Simulation summary

AgFeO6Se2 in Pna21; r²SCAN+U and HSE06; elastic constant (C44) 26.6 GPa; elastic constant (C55) 38.9 GPa; elastic constant (C66) 16.3 GPa
MgRuSi4 in I4/mcm; r²SCAN; mean Bader basin volume (Mg) 5.4 Å³; mean Bader basin volume (Ru) 18.6 Å³; mean Bader basin volume (Si) 17.2 Å³
S5Te3Ti4 in P3m1, +2.4% [11-20] uniaxial strain, lateral dimensions fixed; r²SCAN+D3(BJ); lowest optical phonon at the zone centre (negative if imaginary) 14.79 cm⁻¹
ScInS2 in R3m, holes; HSE06+SOC; Seebeck coefficient at 300 K (doping 1e+18 per cm³) 382 μV/K; Seebeck coefficient at 300 K (doping 1e+19 per cm³) 193 μV/K; Seebeck coefficient at 300 K (doping 1e+20 per cm³) 58 μV/K
distorted perovskite calcium hafnium sulfide, Li at the Ca position (LiCa), optimal growth conditions for forming the defect; r²SCAN with HSE06 band edges (remark: further charges may be stable); formation energy with Fermi level in mid gap 0.55 eV
Ga2SnTe in I-42d, start: r²SCAN; GW (G0W0@r²SCAN); calculated band gap 0.52 eV
Al2K2PuSb4 in C2/m; r²SCAN+rVV10; electron density of states mass 2.6 m_e; effective density of conduction states at 300 K 1e+20 per cm³; distance to the next conduction band of its spin 0.19 eV; hole mass 1.2 m_e; hole density of states mass 5.2 m_e; effective density of valence states at 300 K 3e+20 per cm³
1T-platinum(IV) selenide, shear strain of +2.25% between the [11-20] and [0001] directions; optB88-vdW; lowest optical phonon at the zone centre (negative if imaginary) 161.2 cm⁻¹